Simulation summary

When Sr₅La [Amm2] is calculated with r2SCAN, the cohesion energy is 2.09 eV per atom and the density is 3.02 g/cc.
We ran r2SCAN on Ba6SrCa2 [P-6m2] and found that its cohesion energy is 2.00 eV per atom and its density is 3.02 g/cc.
When (HBr)(Br₂) [P1̄] is calculated with r2SCAN+rVV10, the cohesion energy is 1.82 eV per atom and the density is 3.80 g/cc.
When Ba₄Mg [Cmme] is calculated with r2SCAN, the cohesion energy is 1.92 eV per atom and the density is 3.35 g/cc.
When Gd3MgO [Pm-3m] is calculated with r2SCAN, the cohesion energy is 4.57 eV per atom and the density is 7.27 g/cc.
We ran r2SCAN+rVV10 on Na₃LiNp₃Se₈ [R3̄m] and found that its cohesion energy is 4.26 eV per atom, its density is 5.94 g/cc and its ΔH_f (incl. SOC) is -1.495 eV per atom.
When AgBr₇ [P1̄] is calculated with r2SCAN+rVV10, the cohesion energy is 1.78 eV per atom and the density is 4.51 g/cc.
When Ca3Ge [Cmcm] is calculated with r2SCAN, the cohesion energy is 2.99 eV per atom and the density is 2.43 g/cc.
We ran r2SCAN+rVV10 on NaAuNpSe₃ [Cmcm] and found that its cohesion energy is 4.16 eV per atom, its density is 7.81 g/cc and its ΔH_f (incl. SOC) is -1.152 eV per atom.
When La4GeP2 [Cmcm] is calculated with r2SCAN+rVV10, the cohesion energy is 5.35 eV per atom and the density is 5.47 g/cc.
We ran r2SCAN on CrSb2 [C2/c] and found that its cohesion energy is 2.79 eV per atom and its density is 6.42 g/cc. When CrSb2 (loellingite, Pnnm) is measured, the density is 7.25 g/cm³ (80 K).
We ran r2SCAN+rVV10 on Y₃InS [Pnma] and found that its cohesion energy is 4.99 eV per atom and its density is 5.29 g/cc.